DFT results

Compound; Space group; Method; net magnetic moment μ [μB/atom]
CaHfO3; R-3; DFT (r2SCAN); 0.00